[HSE06 + SOC] Bi2Si2O7 in #12, CB electrons: highest power factor over relaxation time (300 K) = 3.9 ×10¹⁰ W/(m K² s), highest power factor over relaxation time (600 K) = 10 ×10¹⁰ W/(m K² s), highest power factor over relaxation time (900 K) = 18 ×10¹⁰ W/(m K² s)
[HSE06 + SOC] Hg2BeTe3 in Cmc21, electrons: highest power factor over relaxation time (with a coefficient of at least 100 microvolt per K, 300 K) = 1.1 ×10¹⁰ W/(m K² s), highest power factor over relaxation time (with a coefficient of at least 100 microvolt per K, 600 K) = 6.6 ×10¹⁰ W/(m K² s)
[HSE06 + SOC] Sr2GeSe4 in Ama2, holes: highest power factor over relaxation time (300 K) = 9.8 ×10¹⁰ W/(m K² s), highest power factor over relaxation time (600 K) = 19 ×10¹⁰ W/(m K² s), highest power factor over relaxation time (900 K) = 22 ×10¹⁰ W/(m K² s)
[r²SCAN + SOC] magnesium zinc telluride MgZnTe2 in #156, p-type conduction: highest power factor over relaxation time (300 K) = 5.7 ×10¹⁰ W/(m K² s), highest power factor over relaxation time (600 K) = 17 ×10¹⁰ W/(m K² s), highest power factor over relaxation time (900 K) = 28 ×10¹⁰ W/(m K² s)
[r²SCAN + SOC] thorium(IV) nitride (Th3N4) in #166, p-type conduction: highest power factor over relaxation time (300 K) = 13 ×10¹⁰ W/(m K² s), highest power factor over relaxation time (600 K) = 26 ×10¹⁰ W/(m K² s), highest power factor over relaxation time (900 K) = 37 ×10¹⁰ W/(m K² s)
[HSE06 + SOC] Cu2MgSnSe4 in I-42m, electrons: highest power factor over relaxation time (300 K) = 1.9 ×10¹⁰ W/(m K² s), highest power factor over relaxation time (600 K) = 7.7 ×10¹⁰ W/(m K² s), highest power factor over relaxation time (900 K) = 16 ×10¹⁰ W/(m K² s)
[HSE06 + SOC] La-Co-Al compound LaCoAl4 in #51, CB electrons: highest power factor over relaxation time (300 K) = 7.1 ×10¹⁰ W/(m K² s), highest power factor over relaxation time (600 K) = 16 ×10¹⁰ W/(m K² s), highest power factor over relaxation time (900 K) = 17 ×10¹⁰ W/(m K² s)
[HSE06 + SOC] RhV3O9 in C2/c, electrons: highest power factor over relaxation time (with a coefficient of at least 100 microvolt per K, 300 K) = 6.2 ×10¹⁰ W/(m K² s)
[HSE06 + SOC] Al4GeO8 in C2/m, electrons: highest power factor over relaxation time (300 K) = 2.7 ×10¹⁰ W/(m K² s), highest power factor over relaxation time (600 K) = 7.4 ×10¹⁰ W/(m K² s), highest power factor over relaxation time (900 K) = 13 ×10¹⁰ W/(m K² s)
[r²SCAN + SOC] calcium bismuth oxide Ca4Bi6O13 in #38, CB electrons: highest power factor over relaxation time (300 K) = 13 ×10¹⁰ W/(m K² s), highest power factor over relaxation time (600 K) = 26 ×10¹⁰ W/(m K² s), highest power factor over relaxation time (900 K) = 36 ×10¹⁰ W/(m K² s)
[HSE06 + SOC] zinc tungstate (ZnWO4) in #14, p-type conduction: highest power factor over relaxation time (300 K) = 6.4 ×10¹⁰ W/(m K² s), highest power factor over relaxation time (600 K) = 21 ×10¹⁰ W/(m K² s), highest power factor over relaxation time (900 K) = 37 ×10¹⁰ W/(m K² s)
[r²SCAN + SOC] BaSr2AsN in #123, CB electrons (remark: The undoped crystal's own electrons and holes change the coefficient by 10 μV/K or more up to 10¹⁸ per cm³ at 300 K, up to 10¹⁹ at 600 K and up to 10²⁰ at 900 K, and the second set's often at heavier doping and lower temperature too. Those values hang on the gap, and on giving electrons and holes the same relaxation time. r2SCAN usually makes a gap too narrow. HSE06 gives these bands a gap of 0.50 eV): highest power factor over relaxation time (300 K) = 4.5 ×10¹⁰ W/(m K² s), highest power factor over relaxation time (600 K) = 13 ×10¹⁰ W/(m K² s), highest power factor over relaxation time (900 K) = 24 ×10¹⁰ W/(m K² s)
[r²SCAN + SOC] RbVO2(SO4)·3H2O in #4, p-type conduction (remark: The holes are so heavy that they may hop rather than move in bands, which the calculation assumes): highest power factor over relaxation time (300 K) = 2.4 ×10¹⁰ W/(m K² s), highest power factor over relaxation time (600 K) = 2.5 ×10¹⁰ W/(m K² s), highest power factor over relaxation time (900 K) = 2.5 ×10¹⁰ W/(m K² s)
[r²SCAN + SOC] high-temperature Ba3Y(BO3)3, p-type conduction (remark: The holes are so heavy that they may hop rather than move in bands, which the calculation assumes): highest power factor over relaxation time (300 K) = 11 ×10¹⁰ W/(m K² s), highest power factor over relaxation time (600 K) = 11 ×10¹⁰ W/(m K² s), highest power factor over relaxation time (900 K) = 9.5 ×10¹⁰ W/(m K² s)
[r²SCAN + SOC] InGeTaO6 in #163, p-type conduction: highest power factor over relaxation time (300 K) = 27 ×10¹⁰ W/(m K² s), highest power factor over relaxation time (600 K) = 33 ×10¹⁰ W/(m K² s), highest power factor over relaxation time (900 K) = 33 ×10¹⁰ W/(m K² s)
[HSE06 + SOC] Sr3PN in #221, p-type conduction: highest power factor over relaxation time (300 K) = 7.5 ×10¹⁰ W/(m K² s), highest power factor over relaxation time (600 K) = 22 ×10¹⁰ W/(m K² s), highest power factor over relaxation time (900 K) = 43 ×10¹⁰ W/(m K² s)